Simulation summary

- Pb3STeSe (space group C2/m), (100) in-plane biaxial strain of +2.4%, no out-of-plane cell relaxation: DFT-HSE06 electron effective mass 0.17 m_e
- PbCdSn2S4 (space group Pm): rVV10 electron effective mass 0.19 m_e